Computed values

Calculations on K3Cr2P3S12 [P21/c, no. 14] with r²SCANh yield a computed Eg of 2.98 eV.
With HSE06, we obtain for C13H9FN4O4 [P-1, no. 2] a computed Eg of 2.40 eV.
Calculations on Sn2Se3S [Pmn21, no. 31] with HSE06 yield a computed Eg of 1.20 eV.
Calculations on C13H11N [Pc, no. 7] with HSE06 yield a computed Eg of 3.08 eV.
With r2SCAN, we obtain for TiCrFeAl [F-43m, no. 216] a computed Eg of 0.53 eV.
Calculations on CsRb2NbTe4 [I-42m] with HSE06 yield a computed Eg of 1.74 eV.
Calculations on NaLiB2C2 [P-6m2, no. 187] ((4,4) superlattice) with PBEsol yield a computed Eg of 0.84 eV.
Calculations on Rb3K2NpS6 [C2/m, no. 12] with HSE06 yield a computed Eg of 1.86 eV.